First-principles data

Q: What does r²SCAN give for TiMn<sub>6</sub>Ga<sub>2</sub>Ge<sub>4</sub> in P6/mmm, hexagonal?
A: The cell volume V (13 atoms) is 182.7 Å³ and the volume per atom is 14.05 Å³.

Task: estimate the r²SCAN result for Sc<sub>3</sub>GaN<sub>4</sub> in P2/m, monoclinic.
Answer: cell volume V 183.8 Å³ and number of formula units Z 2